Calculated properties

At the PBEsol level, CaCu2SiSe4 in I-42m shows a lowest ω_opt(Γ) (< 0 if imaginary) of 24.14 cm⁻¹.
At the r2SCAN + SOC level, Ba2Ag2HfSe5 in C2/m (remark: The undoped crystal's own electrons and holes change the coefficient by 10 μV/K or more up to 10¹⁸ per cm³ at 600 K and up to 10¹⁹ at 900 K, and the second set's often at heavier doping and lower temperature too. Those values, of which some even have their sign reversed, hang on the gap, and on giving electrons and holes the same relaxation time. r2SCAN usually makes a gap too narrow. HSE06 gives these bands a gap of 0.85 eV) shows an undoped Seebeck coefficient at 300 K of 19 μV/K, an undoped Seebeck coefficient at 600 K of -32 μV/K and an undoped Seebeck coefficient at 900 K of -62 μV/K.
At the r2SCAN level, LiLaPH in P4/nmm shows a m_e* in the ab plane of 0.24 m₀ and an electron effective mass along c of 9.7 m₀.
At the r2SCAN level, Li6UO6 in R-3m (+2% uniaxial strain along [1-100]) shows a mean strain normal to the load axis of -0.580 %.
At the r2SCAN level, KRh2SbAs in I4mm shows an EFG tensor eigenvalue V_zz for Sb of -11.9 ×10²¹ V/m², a quadrupole asymmetry parameter for antimony of 0.00, a Sb quadrupolar coupling constant C_Q (absolute value) of 156 MHz, a max. NQR freq. (Sb) of 46.8 MHz, an EFG tensor eigenvalue V_zz for As of -4.18 ×10²¹ V/m² and a quadrupole asymmetry parameter for arsenic of 0.00.
At the r2SCAN level, Cu3Co3S8 in R-3m shows a ρ(300 K) of 73 μΩ cm.
According to r2SCAN, ZnAlAsS in Pmn2_1 has a cell volume per atom of 21 Å³/atom.
According to r2SCAN+rVV10, VTe2 in P-6m2 has a spin polarization P at the Fermi energy of 4 %.
According to r2SCAN+rVV10, the cubic Co(110)/tetragonal NiSi3P4(100) interface has a d_min (film–substrate) of 2.22 angstrom and an interface dipole potential of -0.63 eV.
According to HSE06+D3(BJ), NbWS4 in Amm2 (remark: doubtful) has a lowest ω_opt(Γ) (< 0 if imaginary) of 40.01 cm⁻¹.
According to r2SCAN+rVV10, Hf2ZrSnSe4S4 in C2/m has a volumetric mass density of 5.758 g/cc, an average nearest-neighbor distance of 2.593 angstrom, a lattice parameter a of 12.13 angstrom, a lattice constant b of 7.481 angstrom, a c-axis lattice parameter of 8.790 angstrom and a ∠(a, c) of the conventional cell of 133.0 degrees.
According to r2SCAN shifted to the HSE06 gap, chalcopyrite-type LiPN2 has a refractive index in the long-wavelength limit of 1.97, an ion-clamped dielectric constant of 3.87, a real refractive index (589 nm) of 2.00, a long-wavelength birefringence of 0.015, a birefringence at 589 nm of 0.018 and a ν_d of 50.